Y5Ni2Se2 in Cmce by r²SCAN → energy above hull 76 meV/atom, cohesive energy 4.91 eV/atom, states at Fermi level 0.70 per eV per atom, unenhanced Sommerfeld coefficient 14.85 mJ/(mol K²), density 5.77 g/cm³
scandium aluminum germanide Sc$_4$AlGe$_7$ in I$\bar{4}$m2 by r²SCAN → energy above hull 45 meV/atom, cohesive energy 4.47 eV/atom, states at Fermi level 0.41 per eV per atom, unenhanced Sommerfeld coefficient 11.6 mJ/(mol K²), density 5.40 g/cm³
PtIn intermetallic in C2/m by r²SCAN → vibrational entropy (50 K) 14.4 J/(mol K), vibrational entropy (100 K) 37.4 J/(mol K), vibrational entropy (200 K) 68.0 J/(mol K), vibrational entropy (298 K) 87.0 J/(mol K), vibrational entropy (600 K) 121.4 J/(mol K), vibrational entropy (1000 K) 146.8 J/(mol K)
hafnium cobalt silicide Hf$_2$Co$_{12}$Si$_7$ in P$\bar{6}$ by r²SCAN → energy above hull 18 meV/atom, cohesive energy 5.34 eV/atom, states at Fermi level 0.54 per eV per atom, unenhanced Sommerfeld coefficient 26.9 mJ/(mol K²), density 8.45 g/cm³, formation energy with spin-orbit coupling -0.474 eV/atom
hafnium copper germanide Hf$_2$CuGe in P2$_1$/m by r²SCAN → energy above hull 50 meV/atom, cohesive energy 5.63 eV/atom, states at Fermi level 0.73 per eV per atom, unenhanced Sommerfeld coefficient 6.84 mJ/(mol K²), density 11.61 g/cm³, formation energy with spin-orbit coupling -0.511 eV/atom
V2CSn in Ama2 by PBEsol+DMFT → electronic heat capacity coefficient γ 11.884 mJ/(mol K²)
copper molybdenum selenide Cu$_2$MoSe$_4$ in I$\bar{4}$2m by r2SCAN+rVV10 → isochoric heat capacity (50 K) 56.7 J/(mol K), isochoric heat capacity (100 K) 110.6 J/(mol K), isochoric heat capacity (200 K) 151.2 J/(mol K), isochoric heat capacity (298 K) 163.1 J/(mol K), isochoric heat capacity (600 K) 171.5 J/(mol K), isochoric heat capacity (1000 K) 173.6 J/(mol K)
MgCaSrSbAs in Cmc2$_1$ by r2SCAN+rVV10 → isochoric heat capacity (50 K) 44.5 J/(mol K), isochoric heat capacity (100 K) 86.0 J/(mol K), isochoric heat capacity (200 K) 112.0 J/(mol K), isochoric heat capacity (298 K) 118.5 J/(mol K), isochoric heat capacity (600 K) 123.0 J/(mol K), isochoric heat capacity (1000 K) 124.0 J/(mol K)
Ru$_3$Ir$_5$ intermetallic in I$\bar{4}$m2 by r²SCAN → energy above hull 11 meV/atom, cohesive energy 6.85 eV/atom, states at Fermi level 0.88 per eV per atom, unenhanced Sommerfeld coefficient 16.56 mJ/(mol K²), density 18.83 g/cm³, formation energy with spin-orbit coupling -0.042 eV/atom
ScAgIn in P-6m2 by r²SCAN → energy above hull 21 meV/atom, cohesive energy 3.49 eV/atom, states at Fermi level 0.59 per eV per atom, unenhanced Sommerfeld coefficient 4.20 mJ/(mol K²), density 7.11 g/cm³
SrCaFe2As2F2 in P4mm by r²SCAN → vibrational entropy (50 K) 19.2 J/(mol K), vibrational entropy (100 K) 72.0 J/(mol K), vibrational entropy (200 K) 171.2 J/(mol K), vibrational entropy (298 K) 241.6 J/(mol K), vibrational entropy (600 K) 375.2 J/(mol K), vibrational entropy (1000 K) 476.0 J/(mol K)
La$_3$Pd$_4$Ga$_7$ intermetallic in C2/m by r²SCAN → energy above hull 61 meV/atom, cohesive energy 4.23 eV/atom, states at Fermi level 0.45 per eV per atom, unenhanced Sommerfeld coefficient 15.0 mJ/(mol K²), density 8.02 g/cm³